Calculated properties

formula, space group, method, result
tetragonal ZnSn4SeTe4, "I4mm, No. 107", HISS, unit-cell volume 595.5 Å³; number of formula units Z 2
rhombohedral Ca3RhFeO6, "R-3c, No. 167", PBE+U, "unit cell volume (hexagonal axes, 66 atoms) 801.9 Å³"
LiO, P-62m, PBEsol, volume of the unit cell 96.62 Å³; number of atoms in the cell 12
tetragonal Sr2TiNbO5S, "P4mm, No. 99", r2SCAN, cell volume (10 atoms) 144.4 Å³
monoclinic Cu4OI2, "C2/m, No. 12", r2SCAN+rVV10, volume of the unit cell 629.4 Å³; number of atoms in the cell 28
cubic Fe3NiPd4Al8, "Pm-3m, No. 221", r2SCAN+rVV10, cell volume V (16 atoms) 207.7 Å³; volume per atom 12.98 Å³
monoclinic KNaMn2O4, "P2_1/m, No. 11", r2SCAN+U+rVV10, volume of the conventional unit cell 197.6 Å³; number of atoms in the cell 16; volume per atom 12.35 Å³
orthorhombic Rb2NaSbSe2S2, "Fmm2, No. 42", r2SCAN+rVV10, volume of the conventional unit cell (32 atoms) 953.0 Å³
tetragonal Na4LiH5, "I4/mmm, No. 139", r2SCAN, unit-cell volume 255.8 Å³; number of atoms in the cell 20; volume per atom 12.79 Å³
triclinic GaAl4PN4, "P1, No. 1", r2SCAN, volume of the unit cell (10 atoms) 121.5 Å³
tetragonal LaRhGa2Al4, "P4/mmm, No. 123", r2SCAN, unit cell volume 149.2 Å³; number of atoms in the cell 8
monoclinic Rb2CN2, "C2/m, No. 12", PBEsol, unit cell volume (10 atoms) 201.2 Å³
orthorhombic WMoO6, "Amm2, No. 38", r2SCAN, volume of the conventional unit cell 225.6 Å³; number of atoms in the cell 16; volume per atom 14.10 Å³
orthorhombic U3B2C4, "Immm, No. 71", r2SCAN, conventional cell volume 219.8 Å³; number of atoms in the cell 18; volume per atom 12.21 Å³
tetragonal Ti2WRh, "P4/mmm, No. 123", r2SCAN+rVV10, volume of the unit cell 60.50 Å³; number of atoms in the cell 4
cubic BaRhIn3, "Pm-3m, No. 221", r2SCAN, volume of the conventional unit cell (Z = 1) 138.6 Å³
triclinic Be8Ge7CAs4P12, "P1, No. 1", r2SCANh, unit-cell volume (Z = 1) 551.4 Å³
tetragonal Rb2CuAuCl2Br4, "I4/mmm, No. 139", PBEsol, volume of the unit cell (Z = 2) 580.5 Å³; volume per atom 29.02 Å³
monoclinic Ga5Al3N6As2, "Cm, No. 8", PBEsol, cell volume V (32 atoms) 428.4 Å³; volume per atom 13.39 Å³
LuVO4, Cmcm, PET-OMat-S (machine-learned potential), unit cell volume (24 atoms) 354.1 Å³; volume per atom 14.76 Å³
tetragonal CsAuC2, "P4_2/mmc, No. 131", r2SCAN+SOC, unit cell volume (Z = 2) 237.7 Å³
orthorhombic La2AgZn5, "Cmcm, No. 63", r2SCAN, conventional cell volume (32 atoms) 671.4 Å³
Nb6WC2As5, P3m1, PBEsol, unit-cell volume (Z = 1) 212.1 Å³
triclinic V3OF11, "P1, No. 1", r2SCAN+U+rVV10, unit cell volume 363.3 Å³; number of formula units Z 2
orthorhombic SrCd2, "Imma, No. 74", r2SCAN, volume of the unit cell (Z = 4) 348.4 Å³
hexagonal Mo3Ir3Pd, "P6_3/m, No. 176", r2SCAN+rVV10, cell volume (Z = 2) 204.8 Å³
trigonal TaCo2Cu, "P3m1, No. 156", PBEsol, unit-cell volume 51.07 Å³; number of atoms in the cell 4; volume per atom 12.77 Å³
orthorhombic Cs2ZnI3Cl, "Immm, No. 71", r2SCAN, conventional cell volume (14 atoms) 576.2 Å³
tetragonal HfTiRuNi, "P4mm, No. 99", TM, conventional cell volume (Z = 1) 59.84 Å³
Sn3Ge5, Pmm2, GFN1-xTB (tight binding), conventional cell volume (8 atoms) 216.6 Å³
rhombohedral In5AsSb4, "R3m, No. 160", r2SCAN+SOC, conventional cell volume (hexagonal axes) 1015 Å³; number of formula units Z 3; volume per atom 33.84 Å³
Ba2Mg4Sb3As, Cm, PET-OMAD-S (machine-learned potential), volume of the unit cell 606.1 Å³; number of formula units Z 2